Mo5Cr11 [Pm] was studied in HSE06, intrinsic part, bands filled at 300 K, where its σSH (HSE06) equals -173 ħ/e S/cm and its unconventional spin Hall conductivity (HSE06, spin polarisation along the spin flow) equals 87 ħ/e S/cm.